Simulation summary

Within r²SCAN, SCBO (space group I4/mcm) is found to have a B$_{0}$ of 59 GPa.